First-principles data

We ran DFT-PBEsol on CoIn2 (Fm-3m) and found that its cell volume is 227.9 Å³ and its number of formula units Z is 4.
We ran r2SCAN+rVV10 on BaSn2Bi (R-3m) and found that its cell volume (hexagonal axes, Z = 9) is 1170 Å³ and its volume per atom is 32.51 Å³.
When Ti3InO (Pm-3m) is calculated with DFT-r2SCAN, the cell volume (5 atoms) is 74.23 Å³.
We ran PET-OMat-S (machine-learned potential) on PbFCl-type PrOCl and found that its cell volume (6 atoms) is 115.8 Å³.
When In8P4As3Sb (P3m1) is calculated with DFT-r2SCAN, the cell volume is 446.3 Å³ and the number of atoms in the cell is 16.
We ran PET-OMAD-S (machine-learned potential) on Y4InGa3Se2 (Pm) and found that its cell volume is 223.2 Å³ and its number of formula units Z is 1.
We ran DFT-r2SCAN on ErIr2Si2 (I4/mmm) and found that its cell volume (10 atoms) is 161.6 Å³.
When CsGeClI2 (Pmm2) is calculated with optB88-vdW, the cell volume is 380.1 Å³, the number of atoms in the cell is 10 and the volume per atom is 38.01 Å³.
When ScPd (Cmmm) is calculated with OFR2, the cell volume (Z = 2) is 70.37 Å³ and the volume per atom is 17.59 Å³.
We ran DFT-HSE06 on Ba3Zn2O5 (Immm) and found that its cell volume is 336.3 Å³ and its number of formula units Z is 2.
When ScCsSe2O8 (P-3m1) is calculated with GAM, the cell volume (Z = 1) is 235.1 Å³ and the volume per atom is 19.60 Å³.
When Mg2ZnTe3 (Cmc21) is calculated with DFT-HSE06, the cell volume (Z = 4) is 771.8 Å³ and the volume per atom is 32.16 Å³.
We ran DFT-PBE on GeSi6 (R3m) and found that its cell volume (hexagonal axes, Z = 6) is 875.4 Å³.
When Mg3V2Al18 (Fd-3m) is calculated with DFT-r2SCAN, the cell volume is 3034 Å³, the number of atoms in the cell is 184 and the volume per atom is 16.49 Å³.
We ran r2SCAN+rVV10 on Cs2SnBr2F2 (Pnma) and found that its cell volume (Z = 4) is 879.2 Å³.
When ordered Sn0.5Si0.5O2 (Cmmm) is calculated with SevenNet-l3i5 (machine-learned potential), the cell volume is 121.8 Å³ and the number of atoms in the cell is 12.